Calculated properties

We ran DFT-PBEsol on C8 Hf1 Si7 in No. 6 and found that its unit cell volume (16 atoms) is 175.5 Å³. When Mg1 Mn3 O8 Ti1 in No. 1 is calculated with r²SCAN+U, the cell volume is 147.0 Å³, the number of formula units Z is 1 and the volume per atom is 11.31 Å³. We ran MS1 on Mo2TiSi3 in Amm2 and found that its unit cell volume (12 atoms) is 171.0 Å³ and its volume per atom is 14.25 Å³. When VCo2Ga in Fm-3m is calculated with DFT-PBEsol, the volume of the conventional unit cell is 183.6 Å³ and the number of formula units Z is 4. When Ge2 Sn1 Te3 in No. 8 is calculated with DFT-PBEsol, the unit cell volume is 334.4 Å³, the number of formula units Z is 2 and the volume per atom is 27.87 Å³. We ran PET-OMat-S (machine-learned potential) on Fe1 La2 Os1 Si4 in No. 38 and found that its volume of the unit cell (Z = 2) is 299.4 Å³. When Cd2 Cl12 Co2 K1 Rb1 in No. 5 is calculated with PET-OMat-S (machine-learned potential), the cell volume V is 1039 Å³ and the number of formula units Z is 2. When Cr1 Sn2 in No. 180 is calculated with DFT-PBEsol, the unit-cell volume is 176.2 Å³ and the number of formula units Z is 3. We ran PET-OMat-S (machine-learned potential) on NaPdO6I in P312 and found that its volume of the conventional unit cell (Z = 1) is 123.5 Å³ and its volume per atom is 13.73 Å³. When ordered Sn0.25Si1.25Ge0.5C in No. 156 is calculated with r²SCAN-L, the unit cell volume is 173.4 Å³, the number of atoms in the cell is 12 and the volume per atom is 14.45 Å³. When Pb1 Se6 Sn5 in No. 12 is calculated with DFT-PBEsol, the conventional cell volume (Z = 2) is 639.1 Å³. We ran DFT-r2SCAN on rock-salt yttrium arsenide in No. 225 and found that its cell volume V (Z = 4) is 197.7 Å³. When Cr1 Hg1 Mo6 N28 Si14 in No. 174 is calculated with DFT-r2SCAN, the unit cell volume is 692.0 Å³, the number of formula units Z is 1 and the volume per atom is 13.84 Å³. When Cu2 Pd3 in No. 166 is calculated with EAM (force field), the conventional cell volume (hexagonal axes) is 207.4 Å³ and the number of formula units Z is 3. We ran MACE-MPA-0 (machine-learned potential) on Al2 Cu2 Ga1 in No. 156 and found that its cell volume (Z = 1) is 74.84 Å³. When Al1 C1 Nb1 Zr1 in No. 187 is calculated with DFT-r2SCAN, the cell volume V is 126.4 Å³ and the number of formula units Z is 2. We ran DFT-r2SCAN on Ruddlesden-Popper strontium orthotitanate and found that its conventional cell volume (Z = 2) is 191.3 Å³ and its volume per atom is 13.66 Å³. We ran DFT-r2SCAN on Sc2Pd3In2 in R-3m and found that its conventional cell volume (hexagonal axes) is 402.7 Å³, its number of atoms in the cell is 21 and its volume per atom is 19.18 Å³. When B6 N5 Sb1 in No. 155 is calculated with GFN1-xTB (tight binding) (remark: doubtful: it relaxed to a cell whose proportions differ from the given one's by over 8%), the volume of the conventional unit cell (hexagonal axes) is 353.2 Å³ and the number of formula units Z is 3. We ran DFT-r2SCAN on Al1 C3 Ti4 in No. 194 and found that its cell volume is 192.8 Å³ and its number of atoms in the cell is 16. We ran optB88-vdW on H2 N1 Na1 in No. 138 and found that its conventional cell volume is 151.3 Å³ and its number of atoms in the cell is 16. We ran DFT-r2SCAN on Al1 Li2 Ta1 in No. 99 and found that its cell volume (4 atoms) is 66.24 Å³ and its volume per atom is 16.56 Å³. When PbSrHf2O6 in P4/mmm is calculated with AM05, the conventional cell volume is 138.0 Å³ and the number of atoms in the cell is 10. When Mo4 Nb1 Si1 in No. 38 is calculated with HISS, the unit cell volume (Z = 2) is 181.7 Å³. We ran MACE-MPA-0 (machine-learned potential) on Al1 In1 Mg1 O6 Sn1 in No. 146 and found that its unit cell volume (hexagonal axes, 30 atoms) is 338.2 Å³. When Ba1 Co2 O6 Ta1 in No. 1 is calculated with r²SCAN+U, the volume of the conventional unit cell (10 atoms) is 149.0 Å³. When bismuth tantalate in No. 15 is calculated with DFT-r2SCAN, the conventional cell volume is 316.3 Å³ and the number of atoms in the cell is 24. We ran r²SCAN+U on Ti2O3 in Fddd and found that its unit cell volume (80 atoms) is 884.8 Å³. When Cs2 F6 In1 Rb1 in No. 225 is calculated with DFT-r2SCAN, the unit cell volume (40 atoms) is 847.6 Å³. When Hf1 N3 Zr2 in No. 139 is calculated with optB86b-vdW, the unit-cell volume is 142.1 Å³, the number of formula units Z is 2 and the volume per atom is 11.84 Å³. We ran r²SCAN+U on Ni2ZrO5 in Pnnm and found that its cell volume is 308.5 Å³, its number of atoms in the cell is 32 and its volume per atom is 9.640 Å³. We ran DFT (LDA) on Ta2MoSi2 in P4/mbm and found that its conventional cell volume (Z = 2) is 147.4 Å³ and its volume per atom is 14.74 Å³.